Simulation summary

At the r²SCAN level, Y2ON in I41/amd shows a variation of reflectance R with polarisation at 633 nm of 5 points, an avg. imaginary dielectric constant from band-to-band transitions (800–2500 nm) of 4.8, an average C_abs/V of a small sphere in water (λ = 700–1350 nm) of 3.4 μm² per μm³ and an average C_abs/V of a small sphere in water (λ = 400–700 nm) of 57.9 μm² per μm³.